Calculated properties

We ran r2SCAN+rVV10 on a cubic LaRu$_2$(111)/rhombohedral MoS$_2$(0001) junction and found that its shortest distance across is 2.63 Å and its interface dipole is -1.86 eV.

We ran r2SCAN+rVV10 on a rhombohedral LaAlO$_3$(01-12)/orthorhombic CdP$_2$(100) junction and found that its shortest distance across is 2.12 Å.

We ran r2SCAN+rVV10 on Fd-3m LaPt2(100) on P-43m Cu3TaSe4(100) and found that its shortest distance across is 2.50 Å and its interface dipole is -1.65 eV.

We ran r2SCAN+rVV10 on a trigonal Mg$_3$Nb$_6$O$_{11}$(01-12)/tetragonal InGaSb$_2$(001) [zincblende (100)] junction and found that its shortest distance across is 2.11 Å.

When a rhombohedral Bi(01-15)/cubic TiCoSb(100) junction is calculated with r2SCAN+rVV10, the shortest distance across is 2.61 Å and the interface dipole is 0.03 eV.

When an orthorhombic Pd$_3$Te$_2$(010)/cubic RuS$_2$(100) junction is calculated with r2SCAN+rVV10, the shortest distance across is 2.30 Å.

We ran r2SCAN+rVV10 on Pmmn RuB2(001) on P21/c ZrO2(110) and found that its shortest distance across is 2.05 Å and its interface dipole is -0.13 eV.

We ran r2SCAN+rVV10 on Fm-3m PrH2(111) on P63mc AlN(10-10) and found that its shortest distance across is 1.67 Å and its interface dipole is -0.708 eV.